First-principles data

According to r2SCAN, CaHf2Ni9 in R-3m has a partial DOS of Ca 3d states at EF per eV and Ca atom of 0.23, a partial DOS of Hf 5d states at EF per eV and Hf atom of 0.51 and a partial DOS of Ni 3d states at EF per eV and Ni atom of 0.77.
At the r2SCAN level, InSc₃P in Pm3̄m, cubic (remark: metallic, and in good metals electrons carry most of the heat) shows a Pugh's ratio B/G of 1.43, a longitudinal wave speed cL of 6.06 km s⁻¹, a transverse acoustic velocity of 3.64 km s⁻¹, a Debye velocity of 4.03 km s⁻¹, a Debye temp. of 420 K and a κL,min of 0.91 W/m-K.
According to r2SCAN+U+rVV10, MoBr₃ in P6₃/mcm, hexagonal (at 300 kelvin) has a κph of 3.9 W/m-K, a lattice contribution to thermal conductivity in the isotopically pure limit of 4.1 W/m-K, a lattice thermal conductivity at a crystallite size of 100 nm of 3.1 W/m-K, a lattice thermal diffusivity (D_lat) of 2.9 mm²/s, a constant-volume heat capacity of 1.33 MJ/(m³ K) and a Cv-weighted anharmonic phonon linewidth as % of frequency of 1.4.
According to r2SCAN+rVV10, Ca6Bi2PS in P21/c has a theoretical bandgap energy of 0.00 eV.
According to PBEsol, Na substituting for Ca in SrCaSi4 in I-4m2 (1 in 5) has a substitution energy E_sub of 1.77 eV.
At the AM05 level, MnHoO₃ in P6₃cm, hexagonal (remark: in its own antiferromagnetic order; 4f moments left out) shows a magnetic moment of 0.00 Bohr magnetons per atom.
At the r2SCAN level, GaZnAg₂Ca₄ in R3̄m, rhombohedral shows a bulk resistivity times mean free path along the axis where the product is largest of 17.4 ×10⁻¹⁶ Ω m².
According to r2SCAN, ordered Sr₃Ga₀.₅Al₀.₅ in I4/mmm, tetragonal has an EFG asymmetry parameter η at the Ga site of 0.00 and an EFG asymmetry parameter η at the Al site of 0.00.
According to r2SCAN+rVV10, PuIn₂CeSe₄ in P2/m, monoclinic has an effective electron mass in the a direction of 5.0 m_0, an electron effective mass me* along the b direction of 6.8 m_0 and an electron effective mass perpendicular to the ab plane of 37 m_0.
At the r2SCAN level, RhHf₃Si₃ in Cmcm, orthorhombic shows an absorptive part of the interband relative permittivity at 3 eV of 13 and an absorptive part of the interband relative permittivity at 5 eV of 10.
According to r2SCAN, FeV₆Si in Pm3̄, cubic has a d ln M/d ln V of 6.82 and a bulk modulus of elasticity of 192 GPa.
At the r2SCAN level, zircon-type ScPO₄ shows a modulus of elasticity in shear of 88 GPa and a Young's modulus of 226 GPa.